Sc8CP3Te3 in R-3m by DFT (r2SCAN) -> imaginary part of the dielectric constant due to interband transitions at 3 eV 8.5, imaginary part of the dielectric constant due to interband transitions at 5 eV 8.1
HfCa4N4 in P-1, (01-1)-oriented surface by DFT (r2SCAN) -> E_vac − E_VBM 2.43 eV
β-Al2TiO5 in Cmcm, -0.75% biaxial strain in the (100) plane by AM05 -> calculated VBM–CBM gap 2.94 eV
CuVSe2 in P63mc by PET-OMat-S (machine-learned potential) -> lowest zone-centre optic mode frequency (negative when imaginary) 43.55 1/cm
Ti3Ru2Au in P4/mmm, neutral Ti-on-Au antisite, 24-atom cell by optB88-vdW -> N(E) within ~0.4 eV of EF 0.824 states/eV per atom
NiCo4RhPt2 in P4/mmm by DFT (r2SCAN) -> polycrystalline P-wave velocity 5.143 km/s, aggregate shear-wave velocity VS 2.746 km/s, Debye temperature from elastic wave velocities 392.7 K
Sr5Bi2Te2S6 in P-3m1, at 300 K by r2SCAN+rVV10 -> v_median of heat carriers along the axis of smallest κ 1.8 km/s, median lifetime of heat-carrying phonons along the direction of lowest thermal conductivity 120 ps
tetragonal ZrO2 (100)/BiO2 (100) by r2SCAN+rVV10 with HSE06 band edges -> valence-band edge of ZrO2 above that of BiO2 -0.205 eV, conduction-band edge of ZrO2 above that of BiO2 3.18 eV